Calculated properties

r²SCAN run on ordered Zr0.25Ti0.75Zn2 in P3m1 finished: worst-axis ρ_0λ = 20.1 ×10⁻¹⁶ Ω m², spin polarization P of the electric current = -5 %
r²SCAN+rVV10 run on VMn2Bi3 in R-3c (remark: the magnetic order is undecided) finished: maximum atomic magnetic moment μ_max = 4.09 μB, saturation magnetisation μ_0M_s = 0.84 T, modulus of the electron spin polarization P(E_F) = 78 %, energy of the lowest non-ferromagnetic order relative to the ferromagnetic state = 1 meV per magnetic atom
r²SCAN run on antifluorite Li2Se, element: Li (remark: may include the filling of a band) finished: binding energy of the most easily removed Li atom = 3.38 eV, potential vs. Li metal for removing the least tightly bound Li atom = 3.38 V
r²SCAN with HSE06 band edges run on 15R-SiC, Si vacancy defect, under growth conditions most conducive to the defect, on the 3a site at (0, 0, 0.27) finished: charge-state +2 formation energy (E_F at the VB maximum) = 3.27 eV, charge-state +1 formation energy (E_F at the VB maximum) = 4.66 eV, charge-state -1 formation energy (E_F at the VB maximum) = 8.43 eV, charge-state -2 formation energy (E_F at the VB maximum) = 11.03 eV, charge-state -3 formation energy (E_F at the VB maximum) = 13.97 eV, charge-state -4 formation energy (E_F at the VB maximum) = 17.40 eV